formula	symmetry	method	remark	result
cubic perovskite cesium magnesium trichloride	-	r²SCAN+D3(BJ)-ATM	-	unit cell volume (5 atoms) 129.0 Å³; volume per atom 25.81 Å³
GeO4Sn3	C2/m	rev-vdW-DF2	-	unit cell volume (32 atoms) 560.0 Å³
Ca7GaMo8O32	P1	r²SCANh	-	unit cell volume (48 atoms) 617.8 Å³; volume per atom 12.87 Å³
PdY3Zn2	P-3m1	r2SCAN	-	unit cell volume 132.9 Å³; number of atoms in the cell 6
Mn3Pt12Zr	P4/mmm	r2SCAN	-	unit cell volume (Z = 1) 244.8 Å³
As3Ba2Cu6	P-62m	r2SCAN	-	unit cell volume 234.5 Å³; number of formula units Z 1; volume per atom 21.32 Å³
dithallium telluride (Tl2Te)	C2/c	OFR2	-	unit cell volume 4344 Å³; number of formula units Z 44; volume per atom 32.91 Å³
Pb5Sn3	P4/mmm	PET-OMat-S (machine-learned potential)	-	unit cell volume 244.9 Å³; number of atoms in the cell 8
Ag6BaMg4Sr	P6/mmm	PBEsol	-	unit cell volume (12 atoms) 271.1 Å³; volume per atom 22.60 Å³
CmSe2	Fm-3m	PBEsol+U	-	unit cell volume (12 atoms) 321.9 Å³; volume per atom 26.82 Å³
Heusler Ag2InPr	-	r2SCAN	-	unit cell volume 361.6 Å³; number of formula units Z 4; volume per atom 22.60 Å³
double perovskite barium zinc tungstate	-	r2SCAN	-	unit cell volume (Z = 4) 538.9 Å³
Sc4Co3Pt	R-3m	r2SCAN	-	unit cell volume (hexagonal axes, Z = 3) 387.6 Å³
Mg2O4Pb	C2/m	PBEsol	-	unit cell volume 170.0 Å³; number of atoms in the cell 14
Ir3Si5Th2	Ibam	PBE	-	unit cell volume (Z = 4) 699.2 Å³
Co2NiPd	Pmm2	PBE	-	unit cell volume 48.76 Å³; number of atoms in the cell 4
Hf5TiSi4	P4/m	SOGGA	-	unit cell volume 170.9 Å³; number of formula units Z 1
Ag2Mn3Rh	Amm2	r2SCAN	not the ground state	unit cell volume (Z = 2) 189.2 Å³
Cs2IrO6Rb	Fm-3m	MACE-MPA-0+D3(BJ) (machine-learned potential)	-	unit cell volume (Z = 4) 791.6 Å³
B2CoIrSr	I-4m2	PBEsol	-	unit cell volume 147.0 Å³; number of formula units Z 2; volume per atom 14.70 Å³
AlBa4NbO8	P2_1/c	r2SCAN	-	unit cell volume (56 atoms) 925.7 Å³; volume per atom 16.53 Å³
B3Sb2As	P3m1	PBEsol	-	unit cell volume (Z = 1) 98.19 Å³; volume per atom 16.37 Å³
Sr3Pd2Sn2	Pbcm	r2SCAN	-	unit cell volume (Z = 4) 784.6 Å³; volume per atom 28.02 Å³
AgAl5Ga	P4/mmm	LAK	-	unit cell volume (7 atoms) 126.2 Å³; volume per atom 18.03 Å³